Simulation summary

(130)-oriented Pd2Sr3P3 surface [Cmcm, orthorhombic] | r²SCAN | work function: 3.12 eV
Hf3Sn [I4/mmm], (100) surface | r2SCAN+rVV10 | work function: 4.10 eV
Yb-123 (Cu3YbBa2O7), (011) facet, outermost layer a half layer of Ba, subsurface O | r²SCAN | work function: 4.08 eV
(101)-oriented SnIn2CdAs4 surface [I-42m, tetragonal], outermost layer Cd, subsurface As | r2SCAN+rVV10 | work function: 4.05 eV
(010)-oriented VNb2C3 surface [C2/m, monoclinic] | r²SCAN | work function: 3.80 eV
(110)-oriented Ir3Ge surface [I4/mcm, tetragonal], outermost layer a half layer of Ir, subsurface Ir | r²SCAN | work function: 4.90 eV